Computed values

crystal & space group & theory & result \\
\hline
HgCu8 & I4/mmm & DFT (PBEsol) & unit cell volume 221.5 Å³; number of formula units Z 2 \\
RbCuZrS3 & Cmcm & rVV10 & unit cell volume 546.2 Å³; number of atoms in the cell 24 \\
Zr2N2O & C2/m & PET-OMAD-S (machine-learned potential) & unit cell volume (Z = 4) 272.3 Å³ \\
fluorite-type SrF2 & - & DFT (r2SCAN) & unit cell volume 194.2 Å³; number of formula units Z 4 \\
Nb3FeN & Cmcm & DFT (r2SCAN) & unit cell volume 280.4 Å³; number of formula units Z 4; volume per atom 14.02 Å³ \\
ordered Sc0.6Al0.2In0.2N & Imm2 & PET-MAD-S 1.6 (machine-learned potential) & unit cell volume 219.7 Å³; number of atoms in the cell 20 \\
Hf3O & P-31c & DFT (r2SCAN) & unit cell volume (16 atoms) 271.5 Å³ \\
CsCdAlAs2 & Pnma & HSE06+D3 & unit cell volume (Z = 4) 510.8 Å³ \\
cadmoselite (CdSe) & - & PET-OMAD-S (machine-learned potential) & unit cell volume (Z = 2) 112.6 Å³; volume per atom 28.16 Å³ \\
LaPt3Ge2 & P63/mmc & DFT (r2SCAN) & unit cell volume 225.5 Å³; number of atoms in the cell 12 \\
Ag2SbTe & P-6m2 & WC & unit cell volume 94.80 Å³; number of atoms in the cell 4 \\
InGaS2 & P21/m & DFT (r2SCAN) & unit cell volume 226.1 Å³; number of atoms in the cell 8 \\
ZrCu2Hg & Fm-3m & r2SCAN+SOC & unit cell volume (16 atoms) 254.3 Å³ \\
Ba3Fe2O6 & I4/mmm & PET-OMat-S (machine-learned potential) & unit cell volume (Z = 2) 358.5 Å³ \\
Ba2Eu2Sb2O & I4/mmm & DFT (PBE) & unit cell volume (Z = 2) 450.1 Å³; volume per atom 32.15 Å³ \\
CuFeSc2O5 & Pmma & r2SCAN+U & unit cell volume (Z = 2) 215.5 Å³ \\